crystal; symmetry; theory; theoretical band gap [eV]
SnCdRbKCl6; R3; DFT-HSE06; 3.09